formula  symmetry  theory  result
monoclinic Al2PbI2Br6  C2/m, No. 12  rev-vdW-DF2  volume of the unit cell (22 atoms) 798.8 Å³
tetragonal AgCoSr2  P4/mmm, No. 123  PET-OMat-S (machine-learned potential)  volume of the unit cell (Z = 1) 109.3 Å³
ScAl3Ga2N6  P3m1  MACE-MPA-0+D3(BJ) (machine-learned potential)  volume of the unit cell (Z = 1) 136.4 Å³; volume per atom 11.37 Å³
rhombohedral HgK4P2  R-3m, No. 166  PET-OMat-S (machine-learned potential)  volume of the unit cell (hexagonal axes) 768.0 Å³; number of atoms in the cell 21
Ca3La4  I4/mmm  DFT (PBEsol)  volume of the unit cell (Z = 2) 516.8 Å³; volume per atom 36.91 Å³
monoclinic VNiAc2O6  C2/m, No. 12  r²SCAN+U  volume of the unit cell (20 atoms) 248.6 Å³
scheelite-type ScVO4  I41/a  LDA+U  volume of the unit cell 240.6 Å³; number of formula units Z 4
monoclinic Hg4STe3  Cm, No. 8  r²SCAN+SOC  volume of the unit cell 521.6 Å³; number of atoms in the cell 16
tetragonal MgCd2S3  I-4m2, No. 119  DFT (PBEsol)  volume of the unit cell (12 atoms) 288.1 Å³
tetragonal CrRbSe2  I-4m2, No. 119  hybrid DFT (HSE06)  volume of the unit cell 232.6 Å³; number of formula units Z 2; volume per atom 29.08 Å³
orthorhombic Na2CsP  Pmmn, No. 59  hybrid DFT (HSE06)  volume of the unit cell 255.5 Å³; number of formula units Z 2
Ca3Cu2(AsO4)4  P1  r²SCAN+U  volume of the unit cell 366.8 Å³; number of formula units Z 1
monoclinic VHfS4  P2/m, No. 10  r²SCAN+D3(BJ)  volume of the unit cell 119.0 Å³; number of formula units Z 1
orthorhombic CdAu2GeSe2Te2  Fmm2, No. 42  DFT (r2SCAN)  volume of the unit cell (32 atoms) 921.5 Å³
BaB2O3F2  P3  DFT (PBE)  volume of the unit cell 97.52 Å³; number of formula units Z 1
orthorhombic Li4CsCl5  Pmc21, No. 26  DFT (r2SCAN)  volume of the unit cell 469.0 Å³; number of atoms in the cell 20